crystal & symmetry & theory & remark & net magnetic moment [μB/formula unit] \\
\hline
Ti15Sn4MoO40 & P1 & r²SCANh & - & 2.00 \\
MgMnCoPt & P-43m, cubic & r²SCAN & another spin order may be lower & 4.86 \\
calcite-type GaBO$_{3}$ & R-3c, rhombohedral & HSE06 & - & 0.00 \\
Mg$_{7}$H$_{12}$F$_{2}$ & Cm, monoclinic & r²SCAN & - & 0.00 \\
Ti$_{6}$N$_{5}$ & C2/m, monoclinic & r²SCAN & - & 0.00 \\
Ca8La8CuCo7Nb8O48 & P1 & r²SCAN+U & - & 2.00 \\
ThOTe & P4/nmm & r²SCAN & - & 0.00 \\
SrInRhO$_{4}$ & Pmn2$_{1}$, orthorhombic & r²SCAN & - & 0.00 \\
SrCoAsO6 & P312 & r²SCAN & other calculations of this phase find no net moment & 2.00 \\
BiGa$_{2}$O$_{5}$ & Pnma, orthorhombic & r²SCAN+rVV10 & - & 0.00 \\
CNGS (Ca$_{3}$Ga$_{3}$NbSi$_{2}$O$_{14}$) & - & HSE06 & - & 0.00 \\
Rb2NaLiCa4I12 & P21/c & r²SCAN+rVV10 & - & 0.00 \\
MgCo$_{2}$O$_{3}$ & P-3m1, trigonal & r²SCAN+U & - & 0.00 \\
La7Mn5Os4O24 & P1 & r²SCAN & - & 16.0 \\
MoCuO$_{4}$ & Cmmm, orthorhombic & PBEsol & - & 0.32 \\
Hf2GeO6 & I41/a & r²SCAN & - & 0.00 \\
ZrHg$_{3}$ & Pm-3m, cubic & r²SCAN+rVV10 & - & 0.00 \\
Sc$_{3}$Co$_{2}$Ag & P4/mmm, tetragonal & r²SCAN & - & 0.00 \\
CdFe$_{2}$O$_{4}$ & R3m, rhombohedral & r²SCAN+U & - & 5.00 \\
PbV$_{2}$O$_{7}$ & P6$_{3}$/m, hexagonal & r²SCAN+U & - & 0.00 \\
magnetite (Fe3O4) & Fd-3m & PBE & - & 4.00 \\
VO & I4/mmm & rSCAN & doubtful: the cell isn't fully relaxed & 0.00 \\
Mg$_{3}$Pd$_{2}$Te & I4/mmm, tetragonal & r²SCAN & - & 0.00 \\
AgBaLaTe3 & Cmcm & PBE & - & 0.00 \\
monoclinic K$_{2}$ReCl$_{6}$ & - & r²SCAN & - & 0.00 \\
AgVO2(SeO3) & Pbcm & r²SCAN+U & - & 0.00 \\
TaGeAs & C2/m & r²SCAN & - & 0.00 \\
BeZn$_{2}$Si$_{3}$As$_{6}$ & I-42d, tetragonal & r²SCAN & - & 0.00 \\
PbSe$_{2}$ & I4/mcm, tetragonal & r²SCAN+rVV10 & - & 0.00 \\
MnCo3Fe2Ni2 & P-4m2 & LDA & not the ground state; doubtful & 6.76 \\
La$_{15}$YGa$_{16}$O$_{48}$ & R32, rhombohedral & HSE06 & - & 0.00 \\
NH$_{4}$In$_{2}$I$_{3}$ & Cmm2, orthorhombic & rev-vdW-DF2 & - & 0.00 \\